Crystal & Symmetry & Theory & Largest atomic moment [μB] & Magnetisation [T] & Size of the spin polarisation at Fermi level [%] & lab value \\
\hline
CuO (copper(II) oxide) & No. 84 & r2SCAN+rVV10 & 0.62 & 0.29 & 8 & CuO (C2/c): ordered moment = 0.65 μB (for Cu) \\